With DFT-HSE06, we obtain for C_Si at the Sc3Si5(11-20)/Si(001) interface (1.12×10¹⁴ per cm²) (remark: another sort of site lies lower; an idealized interface; the same calculation in r2SCAN failed its lab check) an energy with respect to the main interfacial site when replacing Si in the silicon interior of 0.61 eV, an energy at the substitutional site in the third Si atomic layer relative to the main interface site of 0.00 eV, an E_rel (substitutional, Si atomic layer 2, main interface site = 0) of 0.09 eV, an interfacial interstitial energy relative to the main interface site of -0.18 eV and an energy change on moving the impurity from the main interface site to the Si site in the bulk of Sc3Si5 of 1.11 eV. With DFT-r2SCAN, we obtain for P in place of Sb at the interface of InAs on GaSb(001) (1.33×10¹⁴ per cm²) an energy change on moving the impurity from the main interface site to the Sb site in the bulk of GaSb of 0.12 eV, a relative energy ΔE (substituting for Sb in GaSb atomic layer 7, main interface site = 0) of 0.12 eV, an energy on the Sb site in the third GaSb atomic layer relative to the main interface site of 0.12 eV and an energy with respect to the main interfacial site when replacing antimony in the first atomic layer of GaSb of 0.00 eV. Calculations on Cd in place of Al, Ga or In at the interface of In0.5Al0.5As on In0.5Ga0.5As(001) (1.44×10¹⁴ per cm²) with DFT-r2SCAN yield an energy with respect to the main interfacial site when replacing aluminum in the first atomic layer of In0.5Al0.5As of 0.05 eV, an energy change on moving the impurity from the main interface site to the In site in the bulk of In0.5Al0.5As of 0.22 eV and an energy change on moving the impurity from the main interface site to the Al site in the bulk of In0.5Al0.5As of 0.11 eV.